Calculated properties

* Y2Ru2Si [C2/c]: r²SCAN electrons per atom (filled shells, Y 4d) 1.9, band centre from the Fermi level (filled shells, Y 4d) -2.28 eV, electrons per atom (filled shells, Ru 4d) 7.5, band centre from the Fermi level (filled shells, Ru 4d) -2.14 eV, electrons per atom (filled shells, Si 3p) 2.7, band centre from the Fermi level (filled shells, Si 3p) -3.52 eV